| Compound | Symmetry | Theory | Result |
|---|---|---|---|
| Sc<sub>8</sub>Se<sub>7</sub>S<sub>5</sub> | C2 | DFT-r2SCAN | E<sub>f</sub> -2.1 eV/atom |
| Hf<sub>3</sub>C<sub>2</sub>S | P6<sub>3</sub>/mmc | DFT-r2SCAN | reflectivity at 450 nm 38 %; reflectivity at 550 nm 48 %; reflectivity at 633 nm 50 %; reflectivity at 650 nm 51 % |